compound, space group, case, theory, remark, result
B2PN, P-4m2, "-2.4% biaxial strain in the (001) plane, other dimensions held", PBE+D3, -, "mh* (harmonic average over directions) 0.248 m0; E_strained − E_unstrained 17.81 meV/atom; average in-plane normal stress (+ tensile, − compressive) -14.44 GPa"
HfTi3O8, P2/m, "biaxial ε∥ = -1.5%, (001) plane", PBE, -, "mh* (harmonic average over directions) 2.911 m0; E_strained − E_unstrained 4.719 meV/atom; average in-plane normal stress (+ tensile, − compressive) -4.548 GPa"
Ag5Cl3I2, Immm, -, GFN1-xTB (tight binding), doubtful, mh* (harmonic average over directions) 0.739 m0
WGePbO6, P2, at 2 GPa, PBE, -, mh* (harmonic average over directions) 2.702 m0
fluorite-type SrF2, -, at 15 GPa, PBEsol, doubtful, mh* (harmonic average over directions) 2.875 m0
zinc-blende SiGe, -, at 1.5 GPa, optB86b-vdW, -, mh* (harmonic average over directions) 0.150 m0
Au2S, Pn-3m, at 4 GPa, PBEsol, -, mh* (harmonic average over directions) 0.343 m0
GaScInN3, I4mm, -, PBE, doubtful, mh* (harmonic average over directions) 0.598 m0